DFT results

Sc3O4 (space group C2/m) by r2SCAN meta-GGA -> unit cell volume 336.0 Å³, number of atoms in the cell 28
KSbTe2 (space group R3m) by r2SCAN+D4 -> unit cell volume (hexagonal axes) 426.3 Å³, number of atoms in the cell 12, volume per atom 35.52 Å³
Mg6SnAs (space group Amm2) by PET-OMat-S (machine-learned potential) -> unit cell volume 360.1 Å³, number of atoms in the cell 16
LuGaTe3 (space group Cmc21) by rVV10 -> unit cell volume 677.8 Å³, number of atoms in the cell 20
Pd3Co2In2 (space group C2/m) by DFT (PBEsol) -> unit cell volume 208.3 Å³, number of formula units Z 2, volume per atom 14.88 Å³
LiAgCl2 (space group R3m) by DFT (PBEsol) -> unit cell volume (hexagonal axes) 274.5 Å³, number of formula units Z 3, volume per atom 22.87 Å³
CaSnSe2 (space group R-3m) by PET-OMat-S (machine-learned potential) -> unit cell volume (hexagonal axes, Z = 3) 331.9 Å³
Ba2YInSe5 (space group Cmc21) by r2SCAN+D3 -> unit cell volume (Z = 4) 1071 Å³
Cu2FeSiS4 (space group I-42m) by HISS (remark: not the ground state) -> unit cell volume (Z = 2) 293.0 Å³
Mo2CoIr2Si4 (space group Imm2) by DFT (PBEsol) -> unit cell volume (18 atoms) 272.8 Å³, volume per atom 15.15 Å³
Ba5InI4 (space group I4/m) by r2SCAN meta-GGA -> unit cell volume 904.0 Å³, number of formula units Z 2
BaSrAuSb (space group F-43m) by DFT (PBE) -> unit cell volume (16 atoms) 533.8 Å³, volume per atom 33.36 Å³
CsVI3 (space group P63/mmc) by PBE+U -> unit cell volume (10 atoms) 423.0 Å³, volume per atom 42.30 Å³
CsRbCa2As2 (space group P4mm) by HSE06 hybrid DFT -> unit cell volume 218.4 Å³, number of formula units Z 1
MgAlGaHfO6 (space group R3) by r2SCAN meta-GGA -> unit cell volume (hexagonal axes, Z = 3) 302.5 Å³, volume per atom 10.08 Å³
Sc2H2FBr3 (space group P3m1) by PET-MAD-S 1.6+D3(BJ) (machine-learned potential) -> unit cell volume (8 atoms) 133.8 Å³